Simulation summary

crystal & symmetry & case & method & remark & surface energy [J/m2] \\
\hline
Ti4InSiC2 & P-6m2 & (11-20) surface, 7.7 Å film & r²SCAN+SOC & doubtful: it includes the strain energy of another functional's geometry & 2.36 \\
T2-MgAl$_2$C$_2$ & - & (01-11) surface & r²SCAN+rVV10 & - & 1.78 \\
IrPdZnSn & I-4m2 & (100) surface, 6.2 Å thick film & LDA & doubtful: it includes the strain energy of another functional's geometry & 1.83 \\
Sc2TiIr5B2 & P4/mbm & (311) surface & r2SCAN & - & 2.32 \\